First-principles data

1. MgCd$_{3}$S$_{4}$ [#215]: HSE06 calculated minimum direct band gap 2.65 eV, calculated band gap with SOC 2.63 eV, D$_{calc}$ 4.11 g/cm³, energy above the convex hull of competing phases 9 meV per atom
2. Ba$_{3}$PbCl$_{4}$F$_{4}$ [#99]: HSE06 calculated minimum direct band gap 5.62 eV, calculated band gap with SOC 4.93 eV, calculated lowest direct bandgap including spin-orbit interaction 4.96 eV
3. Bi2(SeO4)3 [R-3]: HSE06 calculated minimum direct band gap 4.86 eV, calculated band gap with SOC 4.16 eV
4. K$_{3}$Tm$_{2}$YSe$_{6}$ [#12]: HSE06 (remark: 4f levels left out) calculated minimum direct band gap 3.33 eV